DFT results

CaNiGa3Ge (I4mm) by DFT-r2SCAN => small-sphere absorption in water over the 400–700 nm range 12 μm²/μm³, small-sphere absorption in water over the 700–1350 nm range 4.4 μm²/μm³
KTlMgBr6 (P-31c) by r2SCAN+rVV10 => Br quadrupolar coupling constant CQ (absolute value) 181 MHz, position of the highest-frequency peak in the bromine NQR spectrum 98.6 MHz
LaBrClI (Pm) by DFT-HSE06 => unit-cell parameter a 7.726 angstrom, b-axis length 4.511 angstrom, c-axis length 8.251 angstrom, ρ_calc 4.886 g/cm^3, mean NN distance 3.084 angstrom, lattice parameter β (conventional cell) 115.7 deg
LaAuSb (P3m1) by DFT-PBEsol => C13 48.60 GPa, C33 83.26 GPa, C44 47.90 GPa, Drude ħω_p (rms average over x, y and z) 3.352 eV, Drude plasma frequency for light polarized in the basal plane 3.151 eV, ωp ∥ c 3.721 eV
AgCu4PdSn2 (Pmm2) by PET-OMat-S (machine-learned potential) => K0 103 GPa
Ti4MoC5 (R-3m) by DFT-r2SCAN => mean interband ε″ (800–2500 nm) 37
Sc4HfZr3N8 (R-3m) by DFT-r2SCAN => visible transmittance T_vis at a film thickness of 10 nm 90 %, width of the energy range where the principal components of Re ε differ in sign 0.00 eV, mean interband ε″ (800–2500 nm) 1.5
ThPuP2 (R-3m) by DFT-r2SCAN => density of states at the Fermi level 0.23 per eV per atom